Simulation summary

DFT-HSE06 gives TlMgInCl6 (P312, No. 149) a calculated direct band gap of 4.730 eV.
DFT-HSE06 predicts that Sc5CuSe6S2 (R3m, No. 160) (biaxial ε_∥ = +0.5%, (0001) plane) has a calculated direct band gap of 1.982 eV, a strain energy per atom of 0.328 meV atom⁻¹ and a mean in-plane stress (negative in compression) of 0.517 GPa.
DFT-HSE06 gives Ag2VPO6 (C2/m, No. 12) a calculated direct band gap of 3.452 eV.
WC gives a nanosheet of Al2Si2P3Br3 a calculated direct band gap of 2.438 eV.
In the lab, Tl3AsSe3 (R3m) at ambient pressure shows a band gap of 1.3 eV. DFT-HSE06 gives Tl3AsSe3 (R3m, No. 160) (under an applied pressure of 1.5 GPa) a calculated direct band gap of 1.001 eV.
DFT-HSE06 predicts that ZnAlAsTe (R3m, No. 160) has a calculated direct band gap of 1.863 eV.
DFT-HSE06 gives Ga3AlAs3Sb (R3m, No. 160) a calculated direct band gap of 0.789 eV.
DFT-HSE06 gives CaGa4O7 (C2/c, No. 15) (+2.4% strain along the [100] axis, no transverse cell relaxation) a calculated direct band gap of 4.338 eV.
DFT-HSE06 gives Cs2PbBr4 (C2/m, No. 12) a calculated direct band gap of 3.904 eV.
WC predicts that Ru2As3P (Pm, No. 6) (biaxial ε_∥ = +2.4%, (001) plane) has a calculated direct band gap of 0.726 eV.
DFT-HSE06 gives MgPb2SnSe4 (C2/m, No. 12) (under an applied pressure of 3 GPa) a calculated direct band gap of 0.803 eV.
DFT-HSE06 gives CsBiSSe (R3m, No. 160) (biaxial ε_∥ = +1.6%, (0001) plane) a calculated direct band gap of 2.152 eV, a hole effective mass m_h* harmonically averaged over directions of 0.928 mₑ, a strain energy per atom of 3.398 meV atom⁻¹ and a mean in-plane stress (negative in compression) of 1.032 GPa.